Simulation summary

* Fe2LiF6 in P42nm, temperature: 300: Boltzmann equation in the hybrid HSE06 average phonon broadening relative to mode frequency at room temperature from the BTE with the HSE06 hybrid functional 5.52 %, coherence (tunnelling) conductivity normalised to total κL at room temperature (HSE06 + BTE) 23.03 %
* FeBaTeO6 in C2, temperature: 300: Boltzmann equation in the hybrid HSE06 average phonon broadening relative to mode frequency at room temperature from the BTE with the HSE06 hybrid functional 1.60 %, coherence (tunnelling) conductivity normalised to total κL at room temperature (HSE06 + BTE) 3.55 %